DFT results

Formula, Case, Theory, Remark, r2SCAN energy of NH3 fragments coadsorbed on neighboring sites [eV]
monoclinic Nb6C5, (131) surface, r2SCAN, "on (131), N next to Nb, H to C", -0.19